Simulation summary

1. Rb₃ScV₂O₈ (space group P-3m1): r2SCAN+rVV10 net magnetic moment 0.00 μB per atom
2. sodium metathioantimonite (NaSbS₂) (space group C2/m): r2SCAN net magnetic moment 0.00 μB per atom
3. Ge₂Cl (space group P-3m1): r2SCAN+D4 net magnetic moment 0.00 μB per atom
4. Ba₂CoFeO₅ (space group Pma2): r2SCAN net magnetic moment 0.00 μB per atom